First-principles data

Calculations on Ru5CuGa4 (P4/mmm) with DFT-PBEsol yield a cell volume of 132.6 Å³ and a number of atoms in the cell of 10. With r2SCAN+rVV10, we obtain for CsHgCl3 (P3121) a cell volume (15 atoms) of 462.1 Å³. Calculations on RuIr2 (Cmcm) with r2SCAN+SOC yield a conventional cell volume (Z = 4) of 168.0 Å³. With PBE+D3(BJ), we obtain for Sn2GeSi (Pmm2) a unit-cell volume of 111.9 Å³ and a number of atoms in the cell of 4. With DFT-PBEsol, we obtain for Ta2Ir5Si (P-62m) a conventional cell volume (Z = 6) of 708.0 Å³ and a volume per atom of 14.75 Å³. With DFT (r2SCAN), we obtain for SbGaN2 (R3m) (remark: doubtful: it relaxed to a cell whose proportions differ from the given one's by over 8%) a unit cell volume (hexagonal axes, Z = 6) of 378.3 Å³. Calculations on SnCdTe2 (R3m) with optB88-vdW yield a unit cell volume (hexagonal axes) of 458.1 Å³, a number of atoms in the cell of 12 and a volume per atom of 38.18 Å³. With MACE-MPA-0 (machine-learned potential), we obtain for CdZnSn2O6 (R3) a volume of the conventional unit cell (hexagonal axes) of 379.7 Å³, a number of formula units Z of 3 and a volume per atom of 12.66 Å³. With DFT-PBEsol, we obtain for Ca3PSb (Pmm2) a volume of the conventional unit cell (Z = 1) of 168.4 Å³. With SevenNet-0 (machine-learned potential), we obtain for MnCu2Ga (Fm-3m) a unit cell volume (Z = 4) of 211.0 Å³ and a volume per atom of 13.19 Å³. With DFT-PBE, we obtain for ScTaGa2As2 (F222) a conventional cell volume (Z = 4) of 416.2 Å³. With DFT-PBEsol, we obtain for CoCuInSb (Pmn21) a conventional cell volume (Z = 2) of 130.5 Å³ and a volume per atom of 16.31 Å³. Calculations on La4As2Br3 (P-3m1) with vdW-DF-cx yield a cell volume V of 273.4 Å³, a number of atoms in the cell of 9 and a volume per atom of 30.38 Å³. Calculations on BaMg2As2 (Fddd) with DFT (r2SCAN) yield a volume of the conventional unit cell (Z = 8) of 1095 Å³. Calculations on Ca4Bi9CdSbO30 (P312) with r2SCAN+rVV10 yield a conventional cell volume (Z = 1) of 641.7 Å³ and a volume per atom of 14.26 Å³. With DFT-PBEsol, we obtain for La2AlGaO6 (R-3) a cell volume (hexagonal axes, 30 atoms) of 337.3 Å³.